Simulation summary

With HSE06 with spin–orbit coupling, we obtain for NbSiAs (P4/nmm) an intrinsic Seebeck coefficient at 300 K of 2 μV/K, an intrinsic Seebeck coefficient at 600 K of -10 μV/K and an intrinsic Seebeck coefficient at 900 K of -16 μV/K.

With HSE06 with spin–orbit coupling, we obtain for marcasite-type OsAs₂ an intrinsic Seebeck coefficient at 600 K of -262 μV/K and an intrinsic Seebeck coefficient at 900 K of -233 μV/K.

Calculations on orthorhombic CuY₂KS₄ (Cmcm) with r2SCAN with spin–orbit coupling (remark: The undoped crystal's own electrons and holes change the coefficient by 10 μV/K or more up to 10¹⁸ per cm³ at 900 K, and the second set's often at heavier doping and lower temperature too. Those values hang on the gap, and on giving electrons and holes the same relaxation time. r2SCAN usually makes a gap too narrow) yield a thermoelectric power of the undoped crystal parallel to the a axis at 600 K of -347 μV/K, a thermoelectric power of the undoped crystal parallel to the a axis at 900 K of -316 μV/K, a Seebeck coefficient along b at zero doping and T = 600 K of -1011 μV/K and a Seebeck coefficient along b at zero doping and T = 900 K of -749 μV/K.

Calculations on PdV2O6 (C2/c) with r2SCAN with spin–orbit coupling (remark: The undoped crystal's own electrons and holes change the coefficient by 10 μV/K or more up to 10¹⁸ per cm³ at 600 K and up to 10¹⁹ at 900 K, and the second set's often at heavier doping and lower temperature too. Those values hang on the gap, and on giving electrons and holes the same relaxation time. r2SCAN usually makes a gap too narrow. HSE06 gives these bands a gap of 1.99 eV) yield an intrinsic Seebeck coefficient along the direction of highest electrical conductivity at 600 K of 318 μV/K, an intrinsic Seebeck coefficient along the direction of highest electrical conductivity at 900 K of 280 μV/K, an intrinsic Seebeck coefficient along the second most conductive axis at 600 K of 102 μV/K, an intrinsic Seebeck coefficient along the second most conductive axis at 900 K of 25 μV/K, a zero-doping Seebeck coefficient at 600 K in the third most conductive principal direction of -31 μV/K and a zero-doping Seebeck coefficient at 900 K in the third most conductive principal direction of -12 μV/K.

Calculations on chalcopyrite magnesium silicon arsenide (I-42d) with r2SCAN with spin–orbit coupling yield an intrinsic Seebeck coefficient at 900 K of -295 μV/K.

With HSE06 with spin–orbit coupling, we obtain for trigonal InGeSe₃ (P-31m) a thermoelectric power of the undoped crystal parallel to the a axis at 900 K of -633 μV/K and a thermoelectric power of the undoped crystal parallel to the c axis at 900 K of -262 μV/K.

With HSE06 with spin–orbit coupling, we obtain for rhombohedral BiAg₃S₃ (R3c) a thermoelectric power of the undoped crystal parallel to the a axis at 900 K of 388 μV/K and a thermoelectric power of the undoped crystal parallel to the c axis at 900 K of -164 μV/K.

Calculations on monoclinic Ga₅AuTe₈ (C2) with HSE06 with spin–orbit coupling yield an intrinsic Seebeck coefficient at 300 K of -302 μV/K, an intrinsic Seebeck coefficient at 600 K of -205 μV/K and an intrinsic Seebeck coefficient at 900 K of -156 μV/K.

With HSE06 with spin–orbit coupling, we obtain for triclinic Pb₂Se₅ (P1) an intrinsic Seebeck coefficient at 300 K of -327 μV/K, an intrinsic Seebeck coefficient at 600 K of -238 μV/K and an intrinsic Seebeck coefficient at 900 K of -197 μV/K.

Calculations on InGaN2 (Pmc21) with HSE06 with spin–orbit coupling yield an intrinsic Seebeck coefficient at 900 K of -706 μV/K.

With r2SCAN with spin–orbit coupling, we obtain for tetragonal HgTl₂GeTe₄ (I-42m) (remark: The undoped crystal's own electrons and holes change the coefficient by 10 μV/K or more up to 10¹⁹ per cm³ at 300 K, up to 10²⁰ at 600 K and up to 10²⁰ at 900 K, and the second set's often at heavier doping and lower temperature too. Those values, of which some even have their sign reversed, hang on the gap, and on giving electrons and holes the same relaxation time. r2SCAN usually makes a gap too narrow. HSE06 gives these bands a gap of 0.32 eV) an intrinsic Seebeck coefficient at 300 K of -166 μV/K, an intrinsic Seebeck coefficient at 600 K of -136 μV/K and an intrinsic Seebeck coefficient at 900 K of -130 μV/K.

With r2SCAN with spin–orbit coupling, we obtain for tetragonal In₂SiTe (I-42d) (remark: The undoped crystal's own electrons and holes change the coefficient by 10 μV/K or more up to 10¹⁸ per cm³ at 900 K, and the second set's often at heavier doping and lower temperature too. Those values hang on the gap, and on giving electrons and holes the same relaxation time. r2SCAN usually makes a gap too narrow. HSE06 gives these bands a gap of 0.98 eV) an intrinsic Seebeck coefficient at 600 K of -449 μV/K and an intrinsic Seebeck coefficient at 900 K of -317 μV/K.

With r2SCAN with spin–orbit coupling, we obtain for SmAuSn (P63mc) (remark: The undoped crystal's own electrons and holes change the coefficient by 10 μV/K or more up to 10²⁰ per cm³ at 300 K, up to 10²⁰ at 600 K and up to 10²⁰ at 900 K, and the second set's often at heavier doping and lower temperature too. Those values, of which some even have their sign reversed, hang on the overlap, and on giving electrons and holes the same relaxation time. r2SCAN can close a real gap. In the DFT code and without spin-orbit coupling, HSE06 gives these bands no gap) an intrinsic Seebeck coefficient at 300 K of -21 μV/K, an intrinsic Seebeck coefficient at 600 K of -19 μV/K and an intrinsic Seebeck coefficient at 900 K of -17 μV/K.

Calculations on tetragonal Ag₂CaF₈ (I422) with r2SCAN with spin–orbit coupling yield an intrinsic Seebeck coefficient at 900 K of 7 μV/K.

With r2SCAN with spin–orbit coupling, we obtain for trigonal InSiS₃ (P-31m) a thermoelectric power of the undoped crystal parallel to the a axis at 900 K of -692 μV/K and a thermoelectric power of the undoped crystal parallel to the c axis at 900 K of -421 μV/K.

With HSE06 with spin–orbit coupling, we obtain for PbPdO2 (Imma) a thermoelectric power of the undoped crystal parallel to the a axis at 600 K of 246 μV/K, a thermoelectric power of the undoped crystal parallel to the a axis at 900 K of 140 μV/K, a Seebeck coefficient along b at zero doping and T = 600 K of 252 μV/K, a Seebeck coefficient along b at zero doping and T = 900 K of 148 μV/K, a thermoelectric power of the undoped crystal parallel to the c axis at 600 K of 149 μV/K and a thermoelectric power of the undoped crystal parallel to the c axis at 900 K of 87 μV/K.

Calculations on anti-Ruddlesden-Popper Ca₄Sb₂O with r2SCAN with spin–orbit coupling yield a thermoelectric power of the undoped crystal parallel to the a axis at 600 K of -303 μV/K, a thermoelectric power of the undoped crystal parallel to the a axis at 900 K of -208 μV/K, a thermoelectric power of the undoped crystal parallel to the c axis at 600 K of 380 μV/K and a thermoelectric power of the undoped crystal parallel to the c axis at 900 K of 266 μV/K.

With r2SCAN with spin–orbit coupling, we obtain for monoclinic rhodium diarsenide (RhAs₂) (P2₁/c) (remark: The undoped crystal's own electrons and holes change the coefficient by 10 μV/K or more up to 10¹⁹ per cm³ at 600 K and up to 10²⁰ at 900 K, and the second set's often at heavier doping and lower temperature too. Those values hang on the gap, and on giving electrons and holes the same relaxation time. r2SCAN usually makes a gap too narrow. HSE06 gives these bands a gap of 0.68 eV) an intrinsic Seebeck coefficient at 300 K of -12 μV/K, an intrinsic Seebeck coefficient at 600 K of 72 μV/K and an intrinsic Seebeck coefficient at 900 K of 72 μV/K.

With HSE06 with spin–orbit coupling, we obtain for La3Ge3Cl2 (C2/m) an intrinsic Seebeck coefficient along the direction of highest electrical conductivity at 300 K of -12 μV/K, an intrinsic Seebeck coefficient along the direction of highest electrical conductivity at 600 K of -21 μV/K, an intrinsic Seebeck coefficient along the direction of highest electrical conductivity at 900 K of -31 μV/K, an intrinsic Seebeck coefficient along the second most conductive axis at 300 K of 8 μV/K, an intrinsic Seebeck coefficient along the second most conductive axis at 600 K of 5 μV/K and an intrinsic Seebeck coefficient along the second most conductive axis at 900 K of -9 μV/K.

Calculations on tetragonal MoCu₂Te₄ (I-42m) with r2SCAN with spin–orbit coupling (remark: The undoped crystal's own electrons and holes change the coefficient by 10 μV/K or more up to 10¹⁹ per cm³ at 600 K and up to 10²⁰ at 900 K, and the second set's often at heavier doping and lower temperature too. Those values hang on the gap, and on giving electrons and holes the same relaxation time. r2SCAN usually makes a gap too narrow. HSE06 gives these bands a gap of 0.71 eV) yield an intrinsic Seebeck coefficient at 300 K of 293 μV/K, an intrinsic Seebeck coefficient at 600 K of 174 μV/K and an intrinsic Seebeck coefficient at 900 K of 141 μV/K.

Calculations on GeSi2As3 (C2/m) with HSE06 with spin–orbit coupling yield an intrinsic Seebeck coefficient at 600 K of -194 μV/K and an intrinsic Seebeck coefficient at 900 K of -123 μV/K.

With r2SCAN with spin–orbit coupling, we obtain for BaSrTe4 (P4/nbm) (remark: The undoped crystal's own electrons and holes change the coefficient by 10 μV/K or more up to 10¹⁸ per cm³ at 600 K and up to 10¹⁹ at 900 K, and the second set's often at heavier doping and lower temperature too. Those values hang on the gap, and on giving electrons and holes the same relaxation time. r2SCAN usually makes a gap too narrow. HSE06 gives these bands a gap of 0.94 eV) an intrinsic Seebeck coefficient at 600 K of -23 μV/K and an intrinsic Seebeck coefficient at 900 K of -27 μV/K.

With r2SCAN with spin–orbit coupling, we obtain for monoclinic silver permanganate (AgMnO₄) (P2₁/c) (remark: The undoped crystal's own electrons and holes change the coefficient by 10 μV/K or more up to 10¹⁸ per cm³ at 600 K and up to 10²⁰ at 900 K, and the second set's often at heavier doping and lower temperature too. Those values hang on the gap, and on giving electrons and holes the same relaxation time. r2SCAN usually makes a gap too narrow. HSE06 gives these bands a gap of 1.41 eV) an intrinsic Seebeck coefficient at 600 K of 163 μV/K and an intrinsic Seebeck coefficient at 900 K of 117 μV/K.

With DFT-HSE06, we obtain for DyAs (Fm-3m) an intrinsic Seebeck coefficient at 300 K of -6 μV/K, an intrinsic Seebeck coefficient at 600 K of -10 μV/K and an intrinsic Seebeck coefficient at 900 K of -13 μV/K.